First-principles data

Y2ZnGeO6 (R3)
functional: r²SCAN
conventional cell volume (hexagonal axes, 30 atoms): 340.9 Å³

quadruple perovskite CaCu3Mn4O12 (Im-3)
functional: r2SCAN+U
conventional cell volume (40 atoms): 373.2 Å³

Hg3SbS4 (P-43m)
functional: r²SCAN
conventional cell volume: 226.4 Å³
number of atoms in the cell: 8

RbPbSbCl6 (P312)
functional: PET-MAD-S 1.6 (machine-learned potential)
conventional cell volume (Z = 1): 321.4 Å³
volume per atom: 35.71 Å³

W10O29 (P2/m)
functional: HISS
remark: doubtful: the cell isn't fully relaxed
conventional cell volume: 1057 Å³
number of formula units Z: 2

intermetallic MgHfZrZn (P4mm)
functional: GGA-PBEsol
conventional cell volume: 78.51 Å³
number of atoms in the cell: 4

AuNiIn8 (C222)
functional: GGA-PBEsol
conventional cell volume: 463.9 Å³
number of atoms in the cell: 20

barium europium silicide Ba2EuSi6 (P-3m1)
functional: GGA-PBEsol
conventional cell volume (9 atoms): 206.6 Å³